Formula	Symmetry	Method	Result
Al₈Sn	I4/mmm, tetragonal	r2SCAN	conventional cell volume (Z = 2) 309.3 Å³
MoBe4C3	R-3m	r2SCAN	conventional cell volume (hexagonal axes) 183.4 Å³; number of formula units Z 3
SrCa₃Hf₄O₁₂	R3, rhombohedral	r2SCAN	conventional cell volume (hexagonal axes) 791.4 Å³; number of formula units Z 3; volume per atom 13.19 Å³
LaOs₂Si₂	I4/mmm, tetragonal	PBEsol	conventional cell volume (10 atoms) 174.8 Å³
Ni₅InAl₂	I4/mmm, tetragonal	r2SCAN	conventional cell volume (16 atoms) 194.9 Å³; volume per atom 12.18 Å³
In3AlSb4	Pm	r²SCAN+D3(BJ)	conventional cell volume (8 atoms) 264.9 Å³
AgPtCuAl5	P4mm	PET-OMat-S (machine-learned potential)	conventional cell volume 122.7 Å³; number of atoms in the cell 8
YZn₃C	Cmcm, orthorhombic	r2SCAN	conventional cell volume (20 atoms) 312.8 Å³
hafnium monosilicide	Fm-3m, cubic	r2SCAN	conventional cell volume (Z = 4) 152.5 Å³
Y₅AgSe₂S₂	C2/m, monoclinic	PBEsol	conventional cell volume (20 atoms) 444.9 Å³; volume per atom 22.25 Å³
Sr₇Hf(BO₃)₆	R-3, rhombohedral	r2SCAN	conventional cell volume (hexagonal axes) 1273 Å³; number of formula units Z 3
Sr₂Pt₂Sn	Fdd2, orthorhombic	r2SCAN	conventional cell volume (40 atoms) 1017 Å³; volume per atom 25.43 Å³